Calculated properties

At the r²SCAN+U level, Ca₃Fe₇Si₆O₂₄ (P1) shows an energy above hull of 25 meV/atom and a density of 4.17 g/cm³.
According to r²SCAN+rVV10, FeGeOTe (Pbcm) has an energy above hull of 275 meV/atom, a cohesive energy of 4.08 eV/atom, a density of 6.14 g/cm³ and a formation energy with spin-orbit coupling of -0.496 eV/atom.
At the r²SCAN+rVV10 level, MoSe2 (P-6m2) shows an energy above hull of 8 meV/atom, a cohesive energy of 4.55 eV/atom and a density of 6.61 g/cm³. In experiments on MoSe2 (2H, P63/mmc), the density is 6.98 g/cm³. In experiments on MoSe2 (P63/mmc), the cohesive energy is 4.55 eV per atom (heats of formation).
At the r²SCAN+U+rVV10 level, RbBa₂Cr₂Cl₁₁ (I4/mmm) shows an energy above hull of 23 meV/atom and a density of 3.21 g/cm³.
According to r²SCAN+rVV10, K₂Ce₂TiS₆ (C2/m) has an energy above hull of 86 meV/atom, a cohesive energy of 4.98 eV/atom and a density of 3.30 g/cm³.
At the r²SCAN+rVV10 level, C₁₄H₂₆Cu₂N₄O₁₀ (P1̄) shows an energy above hull of 142 meV/atom, a cohesive energy of 4.51 eV/atom and a density of 1.82 g/cm³.
According to r²SCAN+U+rVV10, Cs₂MoBr₄Cl₂ (C2/m) has an energy above hull of 25 meV/atom and a density of 4.32 g/cm³.
At the r²SCAN+rVV10 level, C₁₅H₁₈N₂O₅ (P1̄) shows an energy above hull of 139 meV/atom, a cohesive energy of 4.89 eV/atom and a density of 1.48 g/cm³.
According to r²SCAN+rVV10, ICl₂ (P1) has an energy above hull of 22 meV/atom, a cohesive energy of 1.66 eV/atom, a density of 3.21 g/cm³ and a formation energy with spin-orbit coupling of -0.303 eV/atom.
At the r²SCAN+U+rVV10 level, RbAgMn₂Br₆ (C2/c) shows an energy above hull of 103 meV/atom and a density of 3.95 g/cm³.
According to r²SCAN+rVV10, Rb2NiTiS4 (P-1) has an energy above hull of 31 meV/atom, a cohesive energy of 4.28 eV/atom and a density of 3.10 g/cm³.
At the r2SCAN level, Cs₃TlGe₂O₇ (C2/c) shows an energy above hull of 0.0 meV/atom, a cohesive energy of 4.14 eV/atom, a density of 5.18 g/cm³ and a formation energy with spin-orbit coupling of -1.690 eV/atom.
According to r²SCAN+U, Mn2O3Br (Pnma) has an energy above hull of 155 meV/atom and a density of 4.80 g/cm³.
According to r2SCAN, AgGa₂O₂(AsO₄) (C2/c) has an energy above hull of 70 meV/atom, a cohesive energy of 4.34 eV/atom and a density of 5.20 g/cm³.
According to r2SCAN, La2Np2O7 (Fd-3m) has an energy above hull of 28 meV/atom, a cohesive energy of 6.97 eV/atom, a density of 8.21 g/cm³ and a formation energy with spin-orbit coupling of -3.661 eV/atom.
According to r²SCAN+rVV10, Rb₂TbDyS₄ (P2/m) (remark: 4f levels left out) has an energy above hull of 0.0 meV/atom and a density of 4.77 g/cm³.
According to r2SCAN, NbVRu₂Sb₂ (Pm) has an energy above hull of 16 meV/atom, a cohesive energy of 5.21 eV/atom, a density of 8.67 g/cm³ and a formation energy with spin-orbit coupling of -0.411 eV/atom.
According to r2SCAN, CsTc2F11 (Ibam) has an energy above hull of 0.0 meV/atom, a cohesive energy of 4.11 eV/atom and a density of 3.47 g/cm³.
At the r2SCAN level, LuZrF₇ (P2₁) shows an energy above hull of 18 meV/atom, a cohesive energy of 5.98 eV/atom and a density of 4.92 g/cm³.
At the r2SCAN level, PbHgF₆ (R3̄) shows an energy above hull of 0.0 meV/atom, a cohesive energy of 2.97 eV/atom, a density of 6.77 g/cm³ and a formation energy with spin-orbit coupling of -1.857 eV/atom.
At the r²SCAN+rVV10 level, SiTeI (C2/m) shows an energy above hull of 25 meV/atom, a cohesive energy of 3.13 eV/atom, a density of 4.43 g/cm³ and a formation energy with spin-orbit coupling of -0.193 eV/atom.
According to r²SCAN+U, SrMn(PO4)2 (C2/m) has an energy above hull of 0.0 meV/atom and a density of 3.76 g/cm³.
According to r²SCAN+rVV10, Ca₄BiS₂ (Cmcm) has an energy above hull of 78 meV/atom, a cohesive energy of 4.25 eV/atom, a density of 3.73 g/cm³ and a formation energy with spin-orbit coupling of -1.735 eV/atom.
According to r2SCAN, CoAl₂Cr₃S₈ (R3m) has an energy above hull of 0.0 meV/atom, a cohesive energy of 4.36 eV/atom and a density of 3.55 g/cm³.
At the r2SCAN level, AgGa(SeO₃)₂ (Pnma) shows an energy above hull of 0.0 meV/atom, a cohesive energy of 3.82 eV/atom and a density of 5.44 g/cm³.
According to r²SCAN+rVV10, Rb₃NbBr₈ (P6₃mc) has an energy above hull of 40 meV/atom, a cohesive energy of 3.24 eV/atom and a density of 4.00 g/cm³.
According to r²SCAN+U, manganese(II) titanate (P1̄) has an energy above hull of 61 meV/atom and a density of 4.47 g/cm³. Experimentally, MnTiO3 (hexagonal, R-3) has a density of 4.55 g/cm³ (298 K).
At the r2SCAN level, CdTiTeO₆ (P3̄1c) shows an energy above hull of 0.0 meV/atom, a cohesive energy of 4.70 eV/atom, a density of 5.75 g/cm³ and a formation energy with spin-orbit coupling of -1.907 eV/atom.
According to r2SCAN, AgScV₂O₇ (C2) has an energy above hull of 0.0 meV/atom, a cohesive energy of 5.85 eV/atom and a density of 4.05 g/cm³.
At the r2SCAN level, Ag₈TeCl₆ (R3̄) shows an energy above hull of 31 meV/atom, a cohesive energy of 2.71 eV/atom, a density of 5.81 g/cm³ and a formation energy with spin-orbit coupling of -0.502 eV/atom.
According to r²SCAN+rVV10, C₁₉H₁₄FN₃O₃ (P1̄) has an energy above hull of 359 meV/atom, a cohesive energy of 5.16 eV/atom and a density of 1.51 g/cm³.
At the r²SCAN+rVV10 level, CH₄LiO₃P (P2₁/c) shows an energy above hull of 27 meV/atom, a cohesive energy of 4.43 eV/atom and a density of 1.75 g/cm³.